DFT results

Crystal	Space group	Method	Volume of the unit cell (8 atoms) [Å³]	Volume per atom [Å³]
AlBSb2	P-4m2	r2SCAN+D3(BJ)-ATM	185.7	23.21